{"compound": "HfZrSe₄", "space_group": "P2₁/c, monoclinic", "method": "PBEsol", "unit cell volume [Å³]": 292.8, "number of formula units Z": 2}
{"compound": "Au", "space_group": "Fm3̄m, cubic", "method": "PBEsol", "unit cell volume [Å³]": 68.75, "number of atoms in the cell": 4}
{"compound": "Ca₆CuAu₂Bi₃", "space_group": "Immm, orthorhombic", "method": "PBEsol", "cell volume V [Å³]": 624.3, "number of atoms in the cell": 24}
{"compound": "SrAl2PtPb", "space_group": "Fmm2", "method": "N12", "conventional cell volume [Å³]": 447.4, "number of atoms in the cell": 20}
{"compound": "MoZrW2C4", "space_group": "P2/m", "method": "PBEsol", "unit cell volume (8 atoms) [Å³]": 85.74}
{"compound": "NbWSe₂Te₂", "space_group": "P3m1, trigonal", "method": "rVV10", "unit cell volume [Å³]": 148.6, "number of atoms in the cell": 6, "volume per atom [Å³]": 24.77}
{"compound": "SrCrO₄", "space_group": "Cmcm, orthorhombic", "method": "r2SCAN", "volume of the unit cell (Z = 4) [Å³]": 372.2, "volume per atom [Å³]": 15.51}
{"compound": "BaAuSi", "space_group": "P213", "method": "r2SCAN", "unit cell volume [Å³]": 317.9, "number of atoms in the cell": 12}
{"compound": "AcMg₃P₃", "space_group": "R3̄, rhombohedral", "method": "r²SCAN+rVV10", "conventional cell volume (hexagonal axes, Z = 6) [Å³]": 1045}
{"compound": "Cd₃HgS₄", "space_group": "Pm3̄m, cubic", "method": "r²SCAN+rVV10", "volume of the unit cell [Å³]": 162.6, "number of formula units Z": 1}
{"compound": "Co₆Ni₄Pd₃Cu₁₁", "space_group": "I4/mmm, tetragonal", "method": "r2SCAN", "unit cell volume [Å³]": 555.4, "number of formula units Z": 2}
{"compound": "K₂ReCl₄F₂", "space_group": "I4/mmm, tetragonal", "method": "r²SCAN+rVV10", "unit-cell volume [Å³]": 408.2, "number of formula units Z": 2}
{"compound": "SrMg4Ge3", "space_group": "P4/mmm", "method": "PBEsol", "volume of the conventional unit cell [Å³]": 178.8, "number of formula units Z": 1}
{"compound": "Mg2ZrCu", "space_group": "I4/mmm", "method": "EAM (force field)", "unit cell volume [Å³]": 302.1, "number of formula units Z": 4}
{"compound": "AlB₃Sb₄", "space_group": "P4̄3m, cubic", "method": "LDA", "volume of the conventional unit cell [Å³]": 160.6, "number of atoms in the cell": 8}
{"compound": "In₃GaAs₃P", "space_group": "P4/mmm, tetragonal", "method": "r2SCAN", "unit cell volume (8 atoms) [Å³]": 172.0}